Crystal; Space group; Case; experimental value; Theory; Remark; Result
NiGe3P4; No. 121; -; -; r2SCAN meta-GGA; -; "elastic stiffness C11 149 GPa; elastic stiffness C12 63.1 GPa; elastic stiffness C13 64.3 GPa; elastic stiffness C33 150 GPa; elastic stiffness C44 74.8 GPa; elastic stiffness C66 73.0 GPa"
Hf2Nb2CN3; No. 47; -; -; DFT-LDA; doubtful: it includes the strain energy of another functional's geometry; formation energy from the elements -1.6 eV per atom
Ce2US5; No. 62; -; -; r2SCAN meta-GGA; -; "effective density of states in the valence band at 300 K 2.5e+20 cm^-3; splitting between the top valence band and the next same-spin band 0.00 eV; energy distance to the opposite-spin VBM 1.10 eV"
Ba2SnS4; Pna21; -; density 4.18 g/cm³ (orthorhombic, calculated from lattice parameters, X-ray); r²SCAN+rVV10; -; "ΔE_hull 14 meV atom⁻¹; cohesive energy 4.58 eV per atom; density ρ 4.17 g/cc; DFT+SOC formation energy -1.691 eV per atom"
half-Heusler TiCoSb; -; Sb vacancy, growth conditions giving the lowest defect formation energy; -; r²SCAN with HSE06 band edges; -; charge-state +1 formation energy (EF at the VB maximum) 4.00 eV
MgGa2P2; No. 194; -; -; r2SCAN meta-GGA; -; "ε″ (interband, 0.5 eV) 0.00; ε″ (interband, 0.75 eV) 0.03; ε″ (interband, 1 eV) 0.19; ε″ (interband, 1.25 eV) 0.21; ε″ (interband, 1.5 eV) 0.19; ε″ (interband, 2 eV) 1.6"
amorphous Si2N2O; -; interstitial Au; -; HSE06 hybrid DFT; "this method missed its lab check in oxides; a learned potential made the glass; only 2 of 6 sites gave a value"; spread (1σ) across sites of the vertical defect level above Ev for charge +2 to +1 0.58 eV
UNpGa; No. 2; -; -; r2SCAN meta-GGA; -; density of electronic states at εF 1.21 per eV per atom